First-principles data

Calculations on NbSiAs in P4/nmm with r2SCAN+SOC (remark: The undoped crystal's own electrons and holes change the coefficient by 10 μV/K or more up to 10²¹ per cm³ at 300 K, up to 10²¹ at 600 K and up to 10²¹ at 900 K, and the second set's often at heavier doping and lower temperature too. Those values, of which some even have their sign reversed, hang on the overlap, and on giving electrons and holes the same relaxation time. r2SCAN can close a real gap. HSE06 gives these bands no gap) yield a Seebeck tensor component Saa at 300 K without doping of 10 μV K⁻¹, a Seebeck tensor component Saa at 600 K without doping of 4 μV K⁻¹, a Seebeck tensor component Saa at 900 K without doping of 0 μV K⁻¹, a Sc (undoped, 300 K) of -12 μV K⁻¹, a Sc (undoped, 600 K) of -29 μV K⁻¹ and a Sc (undoped, 900 K) of -37 μV K⁻¹.